Compound, Symmetry, Functional, Permittivity at 633 nm (ε1), Permittivity at 633 nm (ε2)
Rh3SnH, Pm-3m, r2SCAN, 3.3, 40
Sc2CoPd, P4/mmm, r2SCAN, -3.3, 17
As3 In1, "R-3m, No. 166", r2SCAN, 17, 25
Au1 Br7 Rb4, "C2/m, No. 12", r2SCAN+rVV10, 1.5, 0.52